Calculations on hexagonal V2Er (P6/mmm) with DFT (PBEsol) yield a formation energy of 0.47 eV per atom.